Simulation summary

1. Ga$_2$GeO$_6$Zn (space group No. 146): a calculation of effective masses (r2SCAN on HSE06's structure, without spin-orbit coupling) hole mass in the lightest direction 2.73 mₑ, hole mass in the heaviest direction 4.55 mₑ, holes' distance to the next band at their edge 0.12 eV, electrons' least distance to the next band, among the states near their edge 3.84 eV, holes' least distance to the next band, among the states near their edge 0.00 eV, distance from the electrons' edge to the other spin's 0.00 eV
2. AsTeY (space group No. 129): r2SCAN+rVV10 volume 25 Å³ per atom
3. Co3NiSiP7 (space group P1): DFT-r2SCAN volume 13 Å³ per atom
4. O$_3$TlW (space group No. 221): DFT-r2SCAN least plasma energy over polarisations 5.11 eV, share of sunlight that a flat surface absorbs 47 %, transmittance of daylight through a film 200 nm thick 19 %
5. beta-AlCo, at 12 gigapascals: DFT-PBEsol (remark: without LO-TO splitting) highest zone-center phonon 376 cm⁻¹
6. Np2F9 (space group P422): DFT-r2SCAN density 8.14 g/cm³, cohesive energy 5.18 eV/atom
7. Mn$_7$O$_8$ (space group No. 111): r2SCAN+U largest atomic moment 4.01 μB, magnetisation 0.17 T, lead of parallel spins over the best other order -95.5 meV per magnetic atom
8. NiZr$_2$ (space group No. 140), at 1.5 gigapascals: DFT-r2SCAN density of states within about 0.2 eV of the Fermi level 0.924 states/eV per atom, Drude plasma energy (mean over directions) 3.197 eV, Drude plasma energy (in the basal plane) 3.407 eV, Drude plasma energy (along c) 2.729 eV, resistivity times mean free path, ρλ (mean over directions) 14.01 10⁻¹⁶ Ω m², resistivity times mean free path, ρλ (in the basal plane) 12.91 10⁻¹⁶ Ω m²